Computed values

Task: estimate the r2SCAN+U result for Rb2Ni3F8 (C2/m, monoclinic).
Answer: rubidium 4p occupation number per atom 6.0, barycentre of the filled part of the Rb 4p band referenced to the valence band edge Ev -8.17 eV, nickel 3d occupation number per atom 8.1, barycentre of the filled part of the Ni 3d band referenced to the valence band edge Ev -1.77 eV, fluorine 2p occupation number per atom 5.8 and barycentre of the filled part of the F 2p band referenced to the valence band edge Ev -2.88 eV

Task: estimate the r2SCAN result for polarite (Pd2PbBi).
Answer: palladium 4d occupation number per atom 9.4, occupied Pd 4d band center relative to the Fermi level -2.90 eV, lead 6s occupation number per atom 1.7, occupied Pb 6s band center relative to the Fermi level -8.33 eV, lead 6p occupation number per atom 2.3 and occupied Pb 6p band center relative to the Fermi level -3.13 eV

Task: estimate the r2SCAN result for Pb5V3O12F (P63/m).
Answer: lead 6s occupation number per atom 1.9, barycentre of the filled part of the Pb 6s band referenced to the valence band edge Ev -5.22 eV, lead 6p occupation number per atom 0.8, barycentre of the filled part of the Pb 6p band referenced to the valence band edge Ev -3.32 eV, vanadium 3d occupation number per atom 3.0 and barycentre of the filled part of the V 3d band referenced to the valence band edge Ev -3.33 eV

Q: What does r2SCAN+rVV10 give for Ag2HgGeTeS3 (Cm)?
A: The silver 4d occupation number per atom is 9.8, the barycentre of the filled part of the Ag 4d band referenced to the valence band edge Ev is -3.72 eV, the mercury 5d occupation number per atom is 10, the barycentre of the filled part of the Hg 5d band referenced to the valence band edge Ev is -7.14 eV, the germanium 4s occupation number per atom is 1.3 and the barycentre of the filled part of the Ge 4s band referenced to the valence band edge Ev is -10.58 eV.

Q: What does r2SCAN give for LuNiGe2 (Immm, orthorhombic)?
A: The germanium 4s occupation number per atom is 1.4, the occupied Ge 4s band center relative to the Fermi level is -9.17 eV, the germanium 4p occupation number per atom is 2.9 and the occupied Ge 4p band center relative to the Fermi level is -3.71 eV.

Q: What does r2SCAN+U give for Ca2CrHfO6 (P21/c)?
A: The chromium 3d occupation number per atom is 3.9, the barycentre of the filled part of the Cr 3d band referenced to the valence band edge Ev is -3.13 eV, the hafnium 5d occupation number per atom is 1.8, the barycentre of the filled part of the Hf 5d band referenced to the valence band edge Ev is -3.61 eV, the oxygen 2p occupation number per atom is 5.1 and the barycentre of the filled part of the O 2p band referenced to the valence band edge Ev is -2.64 eV.

Task: estimate the r2SCAN+rVV10 result for Cs2CaAt2Cl2 (I4/mmm, tetragonal).
Answer: cesium 5p occupation number per atom 6.0, barycentre of the filled part of the Cs 5p band referenced to the valence band edge Ev -7.17 eV, astatine 6p occupation number per atom 5.7, barycentre of the filled part of the At 6p band referenced to the valence band edge Ev -0.54 eV, chlorine 3p occupation number per atom 5.8 and barycentre of the filled part of the Cl 3p band referenced to the valence band edge Ev -2.65 eV

Q: What does r2SCAN give for Ca5Au2Ge (I4/mcm, tetragonal)?
A: The gold 5d occupation number per atom is 9.8, the occupied Au 5d band center relative to the Fermi level is -4.92 eV, the germanium 4s occupation number per atom is 1.8, the occupied Ge 4s band center relative to the Fermi level is -7.88 eV, the germanium 4p occupation number per atom is 4.3 and the occupied Ge 4p band center relative to the Fermi level is -1.60 eV.

Task: estimate the r2SCAN result for Ca7Ge2NbN9 (P21/m, monoclinic).
Answer: nitrogen 2p occupation number per atom 4.5 and barycentre of the filled part of the N 2p band referenced to the valence band edge Ev -1.68 eV

Task: estimate the r2SCAN result for Ba4Pd2Pt (I-42d, tetragonal).
Answer: barium 5p occupation number per atom 6.0, occupied Ba 5p band center relative to the Fermi level -14.02 eV, palladium 4d occupation number per atom 9.7, occupied Pd 4d band center relative to the Fermi level -2.62 eV, platinum 5d occupation number per atom 9.5 and occupied Pt 5d band center relative to the Fermi level -2.72 eV

Task: estimate the r2SCAN result for ScPd8In2 (C2/m, monoclinic).
Answer: scandium 3d occupation number per atom 1.6, occupied Sc 3d band center relative to the Fermi level -2.85 eV, palladium 4d occupation number per atom 9.4, occupied Pd 4d band center relative to the Fermi level -2.80 eV, indium 5s occupation number per atom 1.1 and occupied In 5s band center relative to the Fermi level -6.40 eV

Q: What does r2SCAN give for LaPdSbH (P3m1, trigonal)?
A: The antimony 5s occupation number per atom is 1.5, the occupied Sb 5s band center relative to the Fermi level is -9.51 eV, the antimony 5p occupation number per atom is 3.6, the occupied Sb 5p band center relative to the Fermi level is -2.55 eV, the hydrogen 1s occupation number per atom is 1.1 and the occupied H 1s band center relative to the Fermi level is -5.08 eV.